Computed values

r2SCAN gives InPt4La (Cmmm, orthorhombic) a calculated Eg of 0.00 eV.

vdW-DF-cx predicts that Ag3Pt5 (Amm2, orthorhombic) has a calculated Eg of 0.00 eV.

r²SCAN+rVV10 predicts that Ba16NiZn2Si29 (Pmm2) has a calculated Eg of 0.00 eV.

PBEsol gives PtCu3RuTa (R3m, rhombohedral) a calculated Eg of 0.00 eV.

PBEsol predicts that an AlSr6Sb2(10-10) slab (P-62m, hexagonal) (7.5 Å thick film) has a calculated Eg of 0.00 eV.

HSE06 predicts that Al2Ga2ScN5 (R3m, rhombohedral) ((0001) in-plane biaxial strain of +0.5%) has a calculated Eg of 3.75 eV.

HSE06 predicts that IrNi5 (Cmmm) (-2.25% biaxial strain in the (010) plane, other dimensions held) (remark: doubtful: the cell isn't fully relaxed) has a calculated Eg of 0.00 eV.

HSE06 gives MoRb3O4 (Pmn2_1, orthorhombic) a calculated Eg of 1.68 eV.

vdW-DF-cx gives Sc2MgO4 (Imma, orthorhombic) a calculated Eg of 4.20 eV.

HSE06 predicts that AuBa2P3 (P2_1/c, monoclinic) has a calculated Eg of 0.88 eV.

r2SCAN predicts that Mn8VTa3 (P3m1, trigonal) has a calculated Eg of 0.00 eV.

PBEsol gives Ni3Co2Ti3 (P-62m, hexagonal) a calculated Eg of 0.00 eV.

HSE06 gives ZrTl2Se3 (P2_1/m, monoclinic) a calculated Eg of 0.84 eV.

HSE06 gives Ag5Au2 (C2/m, monoclinic) a calculated Eg of 0.00 eV.

HSE06 gives VSe2 (C2/m, monoclinic) a calculated Eg of 0.00 eV.

r2SCAN predicts that Pt5Sr2Ge3 (Ibam, orthorhombic) has a calculated Eg of 0.00 eV.